First-principles data

crystal & space group & functional & remark & result \\
\hline
NaLuRuH6 (sodium lutetium ruthenium hydride) & F-43m & DFT (PBEsol) & - & unit cell volume 319.8 Å³; number of formula units Z 4; volume per atom 8.884 Å³ \\
Ti-W compound TiW & Pm-3m & MACE-MPA-0 (machine-learned potential) & - & unit cell volume 31.76 Å³; number of formula units Z 1 \\
fluorite-type LaH2 & - & vdW-DF-cx & - & unit cell volume 176.5 Å³; number of formula units Z 4; volume per atom 14.71 Å³ \\
chalcopyrite ZnSiSb2 & - & DFT (PBEsol) & - & unit cell volume (16 atoms) 432.8 Å³ \\
SiSn & R3m & SevenNet-0 (machine-learned potential) & - & unit cell volume (hexagonal axes) 831.4 Å³; number of formula units Z 15 \\
Be4SnS4 & I41md & r2SCAN+rVV10 & - & unit cell volume (Z = 4) 578.5 Å³ \\
Nb3V2CN4 & Immm & DFT (PBE) & - & unit cell volume (Z = 2) 204.2 Å³; volume per atom 10.21 Å³ \\
Be9Al2SiC7 & R3m & r2SCAN+rVV10 & - & unit cell volume (hexagonal axes, 57 atoms) 454.9 Å³ \\
CaLaNi2Si4 & Amm2 & hybrid DFT (HSE06) & - & unit cell volume 276.5 Å³; number of atoms in the cell 16; volume per atom 17.28 Å³ \\
TiGeSi & Fdd2 & DFT (PBEsol) & - & unit cell volume 351.1 Å³; number of formula units Z 8; volume per atom 14.63 Å³ \\
NbNi6Si & P4/mmm & DFT (PBEsol) & - & unit cell volume (Z = 1) 89.21 Å³; volume per atom 11.15 Å³ \\
Co-Pt-Ni compound Co4Pt2Ni & C2/m & DFT (PBEsol) & - & unit cell volume (Z = 2) 167.0 Å³; volume per atom 11.93 Å³ \\
MgTe (magnesium telluride) & P42/mnm & hybrid DFT (HSE06) & - & unit cell volume (Z = 4) 281.3 Å³ \\
Sr3Lu4O9 & R3 & hybrid DFT (HSE06) & - & unit cell volume (hexagonal axes, Z = 3) 739.5 Å³ \\
SrGa6 & Pm-3m & vdW-DF2 & - & unit cell volume (7 atoms) 240.0 Å³ \\
Zr2TiC3 (zirconium titanium carbide) & P-3m1 & vdW-DF2 & - & unit cell volume (6 atoms) 77.20 Å³ \\
Rb2In2Te6O16 & P-1 & DFT (r2SCAN) & - & unit cell volume 461.8 Å³; number of formula units Z 1 \\
Si3GeO8 & Pmmm & DFT (PBEsol) & - & unit cell volume 99.01 Å³; number of formula units Z 1 \\
Be2Sc2Al4O11 & C2/c & DFT (r2SCAN) & - & unit cell volume 713.6 Å³; number of atoms in the cell 76 \\
CuRb3SiTe4 & P212121 & DFT (r2SCAN) & - & unit cell volume (Z = 4) 1319 Å³ \\
Al2SiO5 & C2 & DFT (r2SCAN) & - & unit cell volume (Z = 2) 196.0 Å³ \\
CuAl2Cl7 (copper aluminum chloride) & Cc & r2SCAN+rVV10 & - & unit cell volume (40 atoms) 977.2 Å³ \\
Mn-Fe-Sn compound Mn2FeSn & F-43m & DFT (PBEsol) & doubtful & unit cell volume 207.9 Å³; number of formula units Z 4; volume per atom 12.99 Å³ \\
Ba2GaTaO6 & P4/mmm & DFT (r2SCAN) & - & unit cell volume (10 atoms) 133.1 Å³ \\